Calculated properties

KTlBr2 in R-3m by N12 → formation energy -1.26 eV per atom
orthorhombic Pb₃MnCl₈ in #21 by r2SCAN+U+rVV10 → formation energy -1.36 eV per atom
monoclinic CsRbSiTe₃ in #12 by r2SCAN+rVV10 → formation energy -0.81 eV per atom
orthorhombic SnSiSe₂ in #26 by optB86b-vdW → formation energy -0.25 eV per atom
ScMg2Ir in Cmcm by r²SCAN → formation energy -0.49 eV per atom
orthorhombic BiMn₂SbO₆ in #62 by r2SCAN+U → formation energy -1.64 eV per atom
HfAuGe2 in P4/nmm by r²SCAN → formation energy -0.32 eV per atom
tetragonal Cs₂IrI₂Cl₄ in #139 by r2SCAN+rVV10 → formation energy -1.32 eV per atom